Simulation summary

With r2SCAN+rVV10, we obtain for the manganese palladium oxide MnPdO$_{6}$ (space group #1) a stiffness matrix element C$_{11}$ of 49.0 GPa, a stiffness matrix element C$_{12}$ of 23.6 GPa, a stiffness matrix element C$_{13}$ of 31.3 GPa, a stiffness matrix element C$_{22}$ of 139 GPa, a stiffness matrix element C$_{23}$ of 64.6 GPa and a stiffness matrix element C$_{33}$ of 146 GPa.
With r2SCAN+rVV10, we obtain for TlLuGeS$_{3}$ (space group #11) a stiffness matrix element C$_{11}$ of 48.4 GPa, a stiffness matrix element C$_{12}$ of 17.1 GPa, a stiffness matrix element C$_{13}$ of 25.4 GPa, a stiffness matrix element C$_{22}$ of 95.9 GPa, a stiffness matrix element C$_{23}$ of 20.7 GPa and a stiffness matrix element C$_{33}$ of 57.9 GPa.